compound; functional; remark; result
P4_2/mnm GeO2(100) deposited on Pm-3m BaSnO3(100); r2SCAN+rVV10 with HSE06 band edges; -; "valence band step from BaSnO3 to GeO2 -0.19 eV; conduction band step from BaSnO3 to GeO2 0.97 eV"
R-3m NaYS2(10-14) on Pm-3m SrTiO3(100); r2SCAN+rVV10 with HSE06 band edges; -; "valence band step from SrTiO3 to NaYS2 1.67 eV; conduction band step from SrTiO3 to NaYS2 1.52 eV"
Pnma Ca2Sn(100) deposited on P4_2/mnm SnO2(100); r2SCAN+rVV10 with HSE06 band edges; -; "valence band step from SnO2 to Ca2Sn 3.85 eV; conduction band step from SnO2 to Ca2Sn 1.38 eV"
P3_121 AlPO4(10-10) deposited on Pca2_1 ZrO2(210); r2SCAN+rVV10 with HSE06 band edges; -; "valence band step from ZrO2 to AlPO4 -3.89 eV; conduction band step from ZrO2 to AlPO4 -1.55 eV"
Fd-3m La2Hf2O7(110) deposited on P2_13 FeSi(110); r2SCAN+rVV10 with HSE06 band edges; -; "valence band step from FeSi to La2Hf2O7 -2.95 eV; conduction band step from FeSi to La2Hf2O7 1.50 eV"
Fdd2 PdF4(110) deposited on P-3m1 AgScSe2(10-10); r2SCAN+rVV10 with HSE06 band edges; -; "valence band step from AgScSe2 to PdF4 -2.27 eV; conduction band step from AgScSe2 to PdF4 -0.66 eV"
I-42d CdSnAs2(110) deposited on P-4m2 AlInAs2(112) [zincblende (110)], coincidence cell 2; r2SCAN+rVV10 with HSE06 band edges; not checked against measurements; "valence band step from AlInAs2 to CdSnAs2 0.28 eV; conduction band step from AlInAs2 to CdSnAs2 -0.93 eV"
F-43m AlAs(110) on I-42d CuInS2(110), fit 3; r2SCAN+rVV10; this method missed its lab check; "valence band step from CuInS2 to AlAs -0.32 eV; conduction band step from CuInS2 to AlAs 1.00 eV"
P6_3mc CuI(11-20) deposited on Fm-3m LuN(100); r2SCAN+rVV10 with HSE06 band edges; -; "valence band step from LuN to CuI -0.33 eV; conduction band step from LuN to CuI 1.20 eV"
F-43m YNiSb(110) deposited on R3c ZnSnO3(11-20), coincidence cell 2; r2SCAN+rVV10 with HSE06 band edges; -; "valence band step from ZnSnO3 to YNiSb 3.01 eV; conduction band step from ZnSnO3 to YNiSb 0.267 eV"
Pnma SrH2(001) deposited on Cmcm CaPtO3(010); r2SCAN+rVV10 with HSE06 band edges; -; "valence band step from CaPtO3 to SrH2 1.67 eV; conduction band step from CaPtO3 to SrH2 2.77 eV"
P63/mmc K3Sb(10-11) on R-3m CuCrO2(1-102); r2SCAN+rVV10 with HSE06 band edges; -; "valence band step from CuCrO2 to K3Sb 1.14 eV; conduction band step from CuCrO2 to K3Sb -1.25 eV"
P4_2/nmc ZrO2(100) deposited on P4_2/mnm MgF2(110); r2SCAN+rVV10 with HSE06 band edges; -; "valence band step from MgF2 to ZrO2 3.25 eV; conduction band step from MgF2 to ZrO2 -0.688 eV"
R-3m Sr3P2O8(01-15) on I-42d CuGaSe2(103); r2SCAN+rVV10 with HSE06 band edges; -; "valence band step from CuGaSe2 to Sr3P2O8 -3.66 eV; conduction band step from CuGaSe2 to Sr3P2O8 2.52 eV"
Pm-3m BaZrO3(100) deposited on P4_2/m PdS(001); r2SCAN+rVV10 with HSE06 band edges; -; "valence band step from PdS to BaZrO3 -1.23 eV; conduction band step from PdS to BaZrO3 2.57 eV"
Pnma Mg2SiO4(101) deposited on Fddd SrN6(001); r2SCAN+rVV10 with HSE06 band edges; -; "valence band step from SrN6 to Mg2SiO4 -0.134 eV; conduction band step from SrN6 to Mg2SiO4 1.73 eV"